{"compound": "Pd9CuBi2", "space_group": "P4/mmm", "method": "r2SCAN meta-GGA", "volume of the conventional unit cell [Å³]": 194.3, "number of formula units Z": 1}
{"compound": "cubic calcium metagermanate perovskite", "space_group": "Pm-3m", "method": "AFQMC", "unit cell volume [Å³]": 52.03, "number of atoms in the cell": 5, "volume per atom [Å³]": 10.41}